DFT results

compound	symmetry	system	method	machine learning force field (MLFF) energy of nondissociative CH$_4$ adsorption at MLFF-relaxed geometries [eV]
tetragonal Ho$_3$NiBi$_3$	I-4m2, #119	(001) face	PET-MAD	-0.30